Calculated properties

r2SCAN gives Al3NiCu2 (space group P4mm, tetragonal) a volume of the unit cell (6 atoms) of 75.76 Å³. PBEsol predicts that matlockite (PbFCl) (space group P4/nmm, tetragonal) has a volume of the unit cell (Z = 2) of 118.6 Å³. PET-OMat-S (machine-learned potential) predicts that Sr2Sb2O7 (space group C2/m) has a volume of the unit cell of 408.7 Å³ and a number of formula units Z of 2. r2SCAN gives inverse spinel magnesium indium oxide (space group Imma, orthorhombic) a volume of the unit cell (Z = 4) of 350.8 Å³. r2SCAN predicts that Pd2CuIn4 (space group R-3m, rhombohedral) has a volume of the unit cell (hexagonal axes) of 434.3 Å³ and a number of formula units Z of 3. r2SCAN+rVV10 gives Sr24YSi7O8 (space group Pm, monoclinic) a volume of the unit cell (Z = 1) of 1043 Å³ and a volume per atom of 26.08 Å³. rigid-ion Morse (force field) gives ordered Mg0.5Zn0.5O (space group Pmn21, orthorhombic) a volume of the unit cell of 98.97 Å³ and a number of atoms in the cell of 8. MACE-MPA-0 (machine-learned potential) predicts that CoCu (space group R-3m, rhombohedral) has a volume of the unit cell (hexagonal axes) of 68.69 Å³, a number of atoms in the cell of 6 and a volume per atom of 11.45 Å³. HSE06 gives CsLiCdSe2 (space group Cm) a volume of the unit cell of 1173 Å³ and a number of atoms in the cell of 40. TM predicts that PtNiGeSi (space group P4mm, tetragonal) has a volume of the unit cell of 54.08 Å³ and a number of formula units Z of 1. HSE06 gives LaZrCo2Si2 (space group P-3m1) a volume of the unit cell of 104.8 Å³ and a number of formula units Z of 1. PET-OMAD-S (machine-learned potential) gives InGaTe2 (space group I222, orthorhombic) a volume of the unit cell of 454.5 Å³ and a number of formula units Z of 4. AM05 gives HfNi4Zn2Ge (space group P4/mmm) a volume of the unit cell (Z = 1) of 100.7 Å³ and a volume per atom of 12.59 Å³. HSE06 predicts that MgTlO6I (space group P312, trigonal) has a volume of the unit cell (9 atoms) of 108.2 Å³. PET-OMat-S (machine-learned potential) gives KFeSe2 (space group C2/c, monoclinic) a volume of the unit cell (16 atoms) of 446.8 Å³. MEAM (force field) predicts that CoFe (space group R-3m) has a volume of the unit cell (hexagonal axes, Z = 3) of 69.41 Å³.